First-principles data

formula, space group, theory, result
K3Tc2O4F3, I4/mmm, r²SCAN, volume of the unit cell (Z = 2) 332.6 Å³
tetragonal FeCd2Ag, "P4/mmm, No. 123", GGA-PBEsol, volume of the unit cell (4 atoms) 66.51 Å³
rhombohedral ordered Ba0.5Sr0.5O, "R-3m, No. 166", PBE+D3(BJ), "volume of the unit cell (hexagonal axes, 12 atoms) 325.3 Å³; volume per atom 27.10 Å³"
trigonal Y2CF2, "P-3m1, No. 164", DFT-LDA, volume of the unit cell 69.80 Å³; number of formula units Z 1